Simulation summary

Mn2Ge in Pnma / r²SCAN / net moment 0.00 μB/formula unit
Mn5TeCl9 in P21212 / r²SCAN+rVV10 / total moment μ_tot 0.00 μB per formula unit
Ba1 Nb2 O6 in P-3c1 / HSE06 / net magnetic moment 0.00 μB/formula unit
Al1 N1 Th3 in Cmcm / r²SCAN / total magnetic moment per formula unit 0.00 μB
Ac1 Al1 Ca1 Hf1 O6 in P21 / r²SCAN / magnetic moment 0.00 μB/formula unit
Nb2V5CrBeB4 in P4/mcc / r²SCAN / magnetic moment 0.00 μB per formula unit
Se3 Y1 in Cmcm / rev-vdW-DF2 / net magnetic moment 0.00 μB per formula unit
Co2 Cu5 Ni3 Pt6 in C2 / r²SCAN (remark: another spin order may be lower) / total magnetic moment 7.74 μB/formula unit
WICl2 in Cmcm / r²SCAN+U+rVV10 / magnetic moment 3.0 μB/formula unit
As4 Ga3 Ge1 La2 Na1 O2 in P21/m / HSE06 / total magnetic moment 0.00 μB/formula unit
CaMgGe in Pnma / GGA-PBE / total magnetic moment per formula unit 0.00 μ_B
Mg3 Pd20 Si6 in Fm-3m / r²SCAN / magnetic moment 0.00 μB/formula unit
As3 S6 Sc1 in P-1 / r²SCAN+rVV10 / magnetic moment 0.00 μB/formula unit
Co1 F6 Na1 Rh1 in P312 / r²SCAN / magnetic moment 3.00 μB per formula unit
La2 Mg1 O4 in I4/mmm / HSE06 / magnetic moment 0.00 μB/formula unit
Mn2InCrO5 in P63/mmc / PBE+U (remark: another spin order may be lower) / total magnetic moment per formula unit 13.00 μB